| Crystal | Symmetry | Case | Theory | Remark | Result |
|---|---|---|---|---|---|
| Ba3YPt2O9 | P-3m1 | - | DFT-HSE06 | - | calculated band gap 0.00 eV |
| La$_8$SnSb$_5$ | I$\bar{4}$ | - | r²SCAN+rVV10 | - | elastic constant (C16) 0.4 GPa |
| KPtIO6 | P312 | at 300 K | DFT-r2SCAN | - | frequency below which heat is carried (50%) 70 cm-1; frequency below which heat is carried (90%) 203 cm-1 |
| Ta$_3$Cr | P4/mmm | - | DFT-r2SCAN | doubtful: a missing or small moment may come from starting with too little spin, or none | mean linear thermal expansion coefficient at 300 K 7.280 10⁻⁶/K; mean Grüneisen parameter at 300 K 1.841 |
| Ag2NiTi2Se6 | P-31m | - | DFT-HSE06 | - | calculated least direct gap 1.07 eV |
| Sr$_2$BiSbO$_6$ | R$\bar{3}$ | - | MACE-MPA-0 (machine-learned potential) | - | volume 15.3 Å³/atom |
| Pd$_6$InGa | P4/mmm | - | DFT-r2SCAN | - | unscreened plasma energy of free electrons 4.89 eV; plasmonic quality −ε1/ε2 at 633 nm 0.26; sunlight absorbed by an opaque piece 37 %; daylight through a 10 nm film 17 %; width of hyperbolic range 0.00 eV; mean interband ε2 from 800 to 2500 nm 28 |
| Al$_2$SiTe | P$\bar{3}$m1 | - | r²SCAN+rVV10 | - | formation energy -0.16 eV/atom |
| Zn$_4$In$_2$O$_7$ | P6$_3$/mmc | - | r²SCAN + spin-orbit coupling | The undoped crystal's own electrons and holes change the coefficient by 10 μV/K or more up to 10¹⁸ per cm³ at 900 K, and the second set's often at heavier doping and lower temperature too. Those values hang on the gap, and on giving electrons and holes the same relaxation time. r2SCAN usually makes a gap too narrow | undoped Seebeck coefficient (600 K) -827 μV/K; undoped Seebeck coefficient (900 K) -536 μV/K |
| BaPdIn$_2$ | Cmcm | (010) surface plane, Ba termination above 2 In | DFT-r2SCAN | - | tensile surface stress averaged over directions 0.3 N/m |
| P$\bar{3}$m1 MgBe$_2$N$_2$(10$\bar{1}$1) covered by F$\bar{4}$3m AlAs(100) | - | - | r²SCAN+rVV10 | - | work of separation 0.91 J/m²; shortest distance across 1.90 Å; interface dipole 2.18 eV |
| ErYO$_2$(SeO$_4$) | I4$_1$cd | - | r²SCAN+rVV10 | - | density 6.49 g/cm³; energy above competing phases -6 meV/atom |
| Sr$_2$CaAl$_7$ | P$\bar{4}$m2 | - | TPSS | - | calculated band gap 0.00 eV |
| Zr$_2$AuAl | P4/mmm | - | DFT-r2SCAN | - | permittivity at 633 nm (ε1) -1.5; permittivity at 633 nm (ε2) 21 |
| MnAsS | Pmn2$_1$ | - | DFT-r2SCAN | - | shear modulus 36.6 GPa; Young's modulus 92.3 GPa; Poisson ratio 0.26; density 4.77 g/cm³; hydrostatic bulk modulus 62.6 GPa; universal anisotropy index 0.25 |
| amorphous Sn56Hf23Al21 oxide | - | - | r²SCAN+rVV10 | a learned potential made the glass | mean Born charge (Al) 3.00 e; mean Born charge (Hf) 4.83 e; mean Born charge (O) -2.13 e; mean Born charge (Sn) 4.10 e |
| CrRh$_4$Zn$_3$ | P4/mmm | - | DFT-r2SCAN | - | largest spin moment within a sphere 2.56 μB |
| F_i at the Mo(110)/4H-SiC(0001) interface | - | areal density 1.22 × 10¹⁴ cm⁻² | DFT-r2SCAN | another sort of site lies lower; the cell has a built-in field; a lone dopant may differ; an idealized interface; this method failed its lab check on Si and Ge | electron barrier 1.54 eV; hole barrier 1.06 eV |
| RbTi$_2$Br$_9$ | P2/c | tantalum-on-titanium substitution (TaTi) | r²SCAN+rVV10 with HSE06 band edges | - | zero phonon line (hole capture at charge 0) 1.77 eV; relaxation energy (hole capture at charge 0) 0.47 eV; mean phonon energy (hole capture at charge 0) 28 meV; lower bound on the Huang Rhys factor (hole capture at charge 0) 16.9; emission peak if radiative (hole capture at charge 0) 1.31 eV |
| KPuGeO$_5$ | C2/c | - | DFT-r2SCAN | - | net magnetic moment 0.38 μB/atom |
| PmBiO2Br2 | P4mm | - | r²SCAN+rVV10 | - | electron density of states mass 0.29 m_e; effective density of conduction states at 300 K 3.9e+18 per cm³; distance to the next conduction band 2.55 eV; hole mass 1.6 m_e; hole density of states mass 4.5 m_e; effective density of valence states at 300 K 2.4e+20 per cm³ |
| K$_2$Cd$_3$Te$_4$ | Pm | (100) surface plane | r²SCAN+rVV10 | - | surface energy 0.29 J/m2 |
| HfZnP | P3m1 | - | r²SCAN+rVV10 | - | net magnetic moment 0.00 μB/atom |
| Ag$_7$Ga | Fmmm | - | DFT-r2SCAN | - | volume 17.1 Å³/atom |